Simulation summary

* TmBi2O4I (space group P4/mmm): DFT (r2SCAN) distance to the next valence band 0.22 eV
* SrMgSbBr (space group R-3m): r²SCAN+rVV10 distance to the next valence band 0.00 eV